Computed values

[DFT-r2SCAN] Na2OsF7 (No. 147): volume = 16 Å³/atom
[DFT-r2SCAN] Hf6NbZn5 (Immm): field gradient Vzz (Nb) = 0.83 ×10²¹ V/m², field gradient's asymmetry (Nb) = 0.38, quadrupole coupling size (Nb) = 6.46 MHz, highest NQR line (Nb) = 1.06 MHz
[DFT-r2SCAN] V2Ru2Ge (No. 166): plasma frequency = 4.05 eV, rms Fermi velocity = 4.39 ×10⁵ m/s, resistivity times mean free path = 14.1 ×10⁻¹⁶ Ω m², lowest plasma frequency = 4.00 eV, highest plasma frequency = 4.15 eV, resistivity times mean free path along best axis = 13.8 ×10⁻¹⁶ Ω m²
[r2SCAN+rVV10] monoclinic ZrSe3(001) grown on cubic BaF2(111): work of separation = 0.283 J/m², shortest distance across = 3.26 Å, interface dipole = -0.171 eV
[DFT-r2SCAN] CoAl2 (No. 225), fixed PtAl2 cell: lowest optical phonon at the zone centre (negative if imaginary) = 196.6 cm⁻¹
[DFT-r2SCAN] Sc5HfPd6 (No. 71): colour CIELAB (L*) = 70, colour CIELAB (a*) = 9, colour CIELAB (b*) = 27, colour CIELAB (C*) = 29
[r2SCAN+U] layered LiCrO2 (R-3m), at 600 K: lattice thermal conductivity within one 100 nm grain (a) = 7.5 W/(m K), lattice thermal conductivity within one 100 nm grain (b) = 7.5 W/(m K), lattice thermal conductivity within one 100 nm grain (c) = 2.5 W/(m K)
[r2SCAN+rVV10] NaAg2SbCl8 (No. 2): field gradient Vzz (Na) = -1.45 ×10²¹ V/m², field gradient's asymmetry (Na) = 0.41, quadrupole coupling size (Na) = 3.64 MHz, highest NQR line (Na) = 1.87 MHz, field gradient Vzz (Ag) = 9.78 ×10²¹ V/m², field gradient's asymmetry (Ag) = 0.50
[DFT-r2SCAN] Ca3RhGe3 (No. 63): mean Bader basin volume (Ca) = 14.4 Å³, mean Bader basin volume (Rh) = 26.8 Å³, mean Bader basin volume (Ge) = 27.9 Å³
[DFT-r2SCAN] La3BO3N2 (Pnma): hole mass (along c) = 1.3 m_e, hole mass (along b) = 2.0 m_e, hole mass (along a) = 3.1 m_e
[DFT-r2SCAN] Al2GeO5 (No. 63): volume = 10 Å³/atom
[LDA+SOC] UGeTe (I4/mmm): magnetic moment = 0.4 μB/atom
[GW (G0W0 from r2SCAN)] CdAl4O7 (No. 15): calculated least direct gap = 6.15 eV, quasiparticle weight at valence top = 0.79, quasiparticle weight at conduction bottom = 0.86, calculated band gap with spin-orbit coupling = 6.13 eV, calculated least direct gap with spin-orbit coupling = 6.15 eV
[DFT-r2SCAN] (010)-oriented NbV2C surface (No. 63), 8.8 Å thick film: work function = 3.9 eV
[r2SCAN+rVV10] body-centered tetragonal In(110) grown on C15 ScNi2(100): work of separation = 2.74 J/m², shortest distance across = 2.56 Å, contact potential = -0.176 eV
[GFN1-xTB (tight binding)] GaAl2P3 (Cc): bulk modulus = 66 GPa
[DFT-r2SCAN] BaSr5Zn6 (Cmmm): elastic constant (C44) = 19.8 GPa, elastic constant (C55) = 19.9 GPa, elastic constant (C66) = 15.0 GPa
[r2SCAN's bands fitted to HSE06's (with spin-orbit coupling)] Zn5Te4S (No. 44): band gap of the bands used, in HSE06 with spin-orbit coupling = 1.81 eV
[DFT-HSE06] Cs3AgMn2Cl9 (No. 164): sizes of the largest moments within atomic spheres (Mn) = 4.32 μB, sizes of the largest moments within atomic spheres (Ag) = 0.17 μB
[DFT-r2SCAN] IrIn5 (No. 51): magnetic moment = 0.0 μB/atom
[DFT-r2SCAN] CuAlF6 (No. 148): mean phonon frequency (Cu) = 289 cm-1, mean phonon frequency (Al) = 433 cm-1, mean phonon frequency (F) = 343 cm-1
[PBEsol+DMFT at 600 K] CoV3O8 (No. 45): magnetic ions' share of the states at the poorer edge of the gap by DMFT, taken as 0 if there is no gap or a wide band sets it = 27 %
[DFT-r2SCAN] Ba3MgTaNbO9 (No. 156): elastic constant (C11) = 270 GPa, elastic constant (C12) = 84.6 GPa, elastic constant (C13) = 74.9 GPa, elastic constant (C33) = 284 GPa, elastic constant (C44) = 80.3 GPa, elastic constant (C14) = 13.4 GPa
[r2SCAN+D3(BJ)] C10H6Cl2N2S2 (No. 2), at 1 gigapascals (remark: doubtful: two programs disagree under rVV10): change in volume = -6.265 %